compound	symmetry	theory	result
LiN3	I4/mcm	LDA	volume of the unit cell 155.6 Å³; number of atoms in the cell 16
Zr2SSeTe2	Pm	r²SCAN+D3(BJ)	cell volume (6 atoms) 165.6 Å³